Within PET-OMat-S (machine-learned potential), NiRu₃ (Pm3̄m) is found to have a cell volume (Z = 1) of 52.51 Å³ and a volume per atom of 13.13 Å³. MoPd7 (C2/m) was studied in r²SCAN, where its volume of the unit cell (16 atoms) equals 237.6 Å³. GdAu₆Si₂ (I4/mmm) was studied in PBE, where its unit cell volume (18 atoms) equals 334.6 Å³ and its volume per atom equals 18.59 Å³. Within HSEsol, Na₃Ag₂AuC₆ (C2/m) is found to have a unit cell volume (Z = 2) of 436.0 Å³ and a volume per atom of 18.17 Å³. Within rev-vdW-DF2, Rb₂CO₃ (P2₁/c) is found to have a unit cell volume of 424.6 Å³ and a number of atoms in the cell of 24. Zn₄SSeTe₂ (Pmm2) was studied in MACE-MPA-0 (machine-learned potential), where its volume of the unit cell equals 206.5 Å³ and its number of formula units Z equals 1. Within LDA, AlNb (P4/mmm) is found to have a unit cell volume of 32.05 Å³, a number of atoms in the cell of 2 and a volume per atom of 16.02 Å³. AgTaWMo (Pm) was studied in PET-OMat-S (machine-learned potential), where its unit-cell volume (Z = 1) equals 67.81 Å³. Within r²SCAN, Ga₂B₂P₃Sb (R3m) is found to have a cell volume V (hexagonal axes) of 421.3 Å³ and a number of atoms in the cell of 24. Within LDA, Mg₃SeTe₂ (I4̄m2) is found to have a volume of the conventional unit cell of 362.2 Å³ and a number of formula units Z of 2. Rb₃PtH₅ (P4/mbm) was studied in r²SCAN, where its unit-cell volume equals 355.9 Å³ and its number of atoms in the cell equals 18. CsYCd₂Br₈ (C2/m) was studied in r2SCAN+rVV10, where its unit cell volume equals 851.8 Å³ and its number of formula units Z equals 2.